Calculated properties

## Zn4Cs4AsP3 (Imm2)
MACE-MPA-0 (machine-learned potential) results
cell volume: 727.0 Å³
number of atoms in the cell: 24

## In2Sn2Te5 (P-3m1)
r2SCAN+rVV10 results
remark: doubtful: two programs disagree under rev-vdW-DF2
cell volume: 285.7 Å³
number of atoms in the cell: 9

## AgBaP (Cmcm)
HSE results
cell volume: 314.2 Å³
number of formula units Z: 4
volume per atom: 26.18 Å³

## ZrInTbS5 (Cmc21)
r2SCAN+rVV10 results
cell volume (Z = 4): 700.5 Å³

## ThCr2Si2-type Zn2BaAs2
PET-MAD-S 1.6 (machine-learned potential) results
cell volume: 230.8 Å³
number of formula units Z: 2
volume per atom: 23.08 Å³

## ScMnMgO4 (Cm)
r2SCAN+U results
cell volume: 317.0 Å³
number of formula units Z: 4

## ordered In0.8Ga0.2N (Imm2)
DFT-LDA results
cell volume (20 atoms): 287.9 Å³

## TiCoSi (F-43m)
SevenNet-l3i5 (machine-learned potential) results
cell volume (Z = 4): 170.4 Å³

## Sn2Ti2Te3SSe4 (P1)
GGA-PBEsol results
cell volume: 362.2 Å³
number of atoms in the cell: 12

## Mn3NaO8 (C2/m)
r2SCAN+U results
cell volume: 296.6 Å³
number of atoms in the cell: 24

## Rh2W (Cmcm)
GGA-PBEsol results
cell volume: 168.9 Å³
number of formula units Z: 4

## ZrHf5C3O2 (P1)
r²SCAN results
cell volume: 146.1 Å³
number of atoms in the cell: 11
volume per atom: 13.28 Å³

## TiS2 (P63mc)
optB88-vdW results
cell volume (Z = 2): 117.6 Å³

## PdNa2F5 (C2/m)
r²SCAN results
cell volume (Z = 2): 236.2 Å³

## TaSrO3 (P4/mbm)
N12 results
cell volume: 128.0 Å³
number of atoms in the cell: 10
volume per atom: 12.80 Å³

## WVO4 (Pc)
r2SCAN+U+rVV10 results
cell volume (Z = 2): 129.2 Å³

## Ta2V2Si4Sb3P (I4mm)
GGA-PBEsol results
cell volume (24 atoms): 390.2 Å³

## Al5In2As5Sb2 (R3m)
PET-MAD-S 1.6 (machine-learned potential) results
cell volume (hexagonal axes): 1102 Å³
number of atoms in the cell: 42

## Ga2Au2YSr (P-3m1)
MACE-MPA-0 (machine-learned potential) results
cell volume: 140.9 Å³
number of atoms in the cell: 6

## LiNa2AgO2 (C2/c)
PBEsol+D3 results
cell volume: 339.5 Å³
number of atoms in the cell: 24

## Ti2SnPb3O9 (Pmm2)
GGA-PBEsol results
cell volume (Z = 1): 194.4 Å³
volume per atom: 12.96 Å³

## Sn4S6SeTe (R3m)
B1WC results
cell volume (hexagonal axes, 36 atoms): 881.4 Å³
volume per atom: 24.48 Å³

## trimolybdenum heptaantimonide (Mo3Sb7) (Im-3m)
r2SCAN+D3 results
cell volume: 874.4 Å³
number of atoms in the cell: 40
volume per atom: 21.86 Å³

## SnCd2Se2Te (Imm2)
GGA-PBEsol results
cell volume: 301.5 Å³
number of atoms in the cell: 12
volume per atom: 25.12 Å³

## LiSbS2 (R-3m)
GGA-PBE results
cell volume (hexagonal axes, 12 atoms): 248.2 Å³

## ZnAu2Ni (Pmmm)
r²SCAN results
cell volume: 58.73 Å³
number of formula units Z: 1

## rock-salt magnesium monosulfide
MS2 results
cell volume: 139.6 Å³
number of atoms in the cell: 8

## Mo4Fe2Cs12O21 (P1)
r2SCAN+U results
cell volume (Z = 1): 1006 Å³

## Cs2TlSbI6 (Fm-3m)
r2SCAN+rVV10 results
cell volume: 1919 Å³
number of atoms in the cell: 40

## RuAsP (Pmn21)
GGA-PBEsol results
cell volume: 92.47 Å³
number of formula units Z: 2
volume per atom: 15.41 Å³

## NbSeS (P-6m2)
PBE+D3(BJ) results
cell volume: 239.7 Å³
number of atoms in the cell: 12

## Ir2YCs3Te6 (C2/m)
r²SCAN results
cell volume: 812.9 Å³
number of formula units Z: 2